r2SCAN meta-GGA gives RuFeK2O6 in Fm-3m (1 + 1 superlattice) (remark: doubtful) a near-Fermi-level density of states (DOS, window half-width ≈ 0.4 eV) of 0.330 states/eV per atom, a spin polarization near the Fermi level of -44.17 % and a maximum local spin moment of 3.993 μB.
r2SCAN meta-GGA predicts that cementite-type Pd3P has a ħω_p (intraband, unscreened) of 3.83 eV, a minimum unscreened ħω_p over polarizations of 3.66 eV, a lowest plasmon frequency of 17.94 eV, a LSPR quality factor −ε′/ε″ (λ = 633 nm) of 0.22, a solar absorptance of an opaque sample of 42 % and a light transmittance τ_v of a 10 nm layer of 29 %.
TASK predicts that Mg2Co2Ge in P4/mbm (remark: doubtful) has a net magnetic moment μ of 0.01 μB per atom.
r2SCAN+rVV10 gives CuHgZn in Imma a rigidity modulus of 42 GPa and a Young's modulus E of 113 GPa.
HSE06 with spin–orbit coupling gives conduction electrons in VBiSr2O6 in Cmc21 a thermopower at 600 K for a doping level of 1e+18 cm⁻³ of -658 uV/K, a thermopower at 600 K for a doping level of 1e+19 cm⁻³ of -460 uV/K, a thermopower at 600 K for a doping level of 1e+20 cm⁻³ of -262 uV/K and a thermopower at 600 K for a doping level of 1e+21 cm⁻³ of -63 uV/K.
r2SCAN meta-GGA predicts that BaSrSn4 in P2/m has a solar absorptance of an opaque sample of 53 %, a light transmittance τ_v of a 10 nm layer of 19 %, a hyperbolic bandwidth of 0.00 eV and an average interband ε₂ between 800 and 2500 nm of 11.
HSE06 with spin–orbit coupling predicts that Pd4Zr2HfAs4 in Pm has an intrinsic thermopower at 300 K with a scattering rate proportional to the density of states of 2 uV/K, an intrinsic thermopower at 600 K with a scattering rate proportional to the density of states of 5 uV/K and an intrinsic thermopower at 900 K with a scattering rate proportional to the density of states of 7 uV/K.
r2SCAN+rVV10 predicts that ordered In0.5Al0.5Sb in I-42d (at 600 K) has a median mean free path Λ of thermal energy carriers of 290 nm, a κ-weighted median phonon speed of 2.1 km s⁻¹ and a median phonon lifetime (heat-carrying modes) of 120 ps.
HSE06 hybrid DFT predicts that Ba5Si8O21 in C2/c has a theoretical bandgap energy of 6.30 eV.
r2SCAN meta-GGA gives Mo3N in R-3c (on the lattice of Ti3N) a ρ_ab (phonon-limited, 300 K) of 60.94 μΩ·cm, a c-axis ρ_e-ph at 300 K of 42.50 μΩ·cm, an EPC constant λ of 0.968 and a mean free path of electrons at 300 K of 1.985 nm.
r2SCAN+rVV10 gives InRbSiTe4 in P21/m a convex hull distance ΔE_hull of 73 meV/atom, a cohesive energy of 3.09 eV atom⁻¹, a ρ of 4.75 g/cm3 and a formation energy with SOC of -0.475 eV atom⁻¹.
HSE06 with spin–orbit coupling predicts that mobile holes (h⁺) in LiCa2C3H in P4/mbm has a maximum S²σ/τ at 300 K of 3.4 ×10¹⁰ W/(m K² s), a maximum S²σ/τ at 600 K of 15 ×10¹⁰ W/(m K² s) and a maximum S²σ/τ at 900 K of 33 ×10¹⁰ W/(m K² s).
r2SCAN+U predicts that RuNiNa4O6 in C2 has a maximum integrated spin magnetization within an atomic sphere of 1.46 μB.
r2SCAN+U predicts that Ni3VO8As in C2/m has a convex hull distance ΔE_hull of 0.0 meV/atom and a ρ of 5.18 g/cm3.
r2SCAN meta-GGA predicts that Cr2Ag3O8 in Cmce has an avg. Bader charge (Ag) of 0.95 e, an avg. Bader charge (Cr) of 2.17 e and an avg. Bader charge (O) of -0.90 e.
r2SCAN meta-GGA gives Cu migration by the interstitial mechanism in GaSb (zinc-blende, charge +1) a migration barrier in all three dimensions of 0.22 eV.